At the r2SCAN level, Fe4 Mn1 Nb1 (space group F-43m) shows a net spin moment of 1.99 μB per atom.